Calculated properties

Co2Fe3 (No. 123) by r2SCAN with spin–orbit coupling -> dimensionless magnetic hardness (κ) 0.12, spin contribution to the magnetization 2.46 T; vs measured: Co0.4Fe0.6 (alloy): saturation magnetisation 2.43 T (film, electrodeposited with boron reducer, annealed at 200 C)
AgAu4Ge (No. 38) by r²SCAN -> CIE 1976 lightness 88, a* coordinate in CIELAB color space -1, CIELAB b* 9, C*_ab 9